* CaNiO₃ (space group P6₃mc, no. 186): r2SCAN+U percent a-axis strain at 1% volumetric strain 0.38, % change in c per 1% change in cell volume 0.23
* Yb₂SI₂ (space group R3̄m, no. 166): r2SCAN+rVV10 atomic volume 31 Å³/atom
* Rb2TiCl2F4 (space group C2/m): r2SCAN b-axis hole effective mass 3.1 m_0, hole effective mass mh* at 11° from [100] 22 m_0
* ZnInAlAs₂Se (space group Cm, no. 8), temperature: 300: Boltzmann equation in r2SCAN mean phonon thermal conductivity at 300 K calculated with the r2SCAN functional 10.8 W/m-K, minimum principal component of κph(300 K) from the BTE at the r²SCAN level 9.04 W/m-K, anisotropy factor κ_lat(max)/κ_lat(min) at T = 300 K from the BTE with the r2SCAN meta-GGA 1.31, mean phonon Γ/ω at 300 K (r2SCAN BTE) 0.97 %, relative coherence contribution to the lattice thermal conductivity at 300 K (BTE, r2SCAN) 0.53 %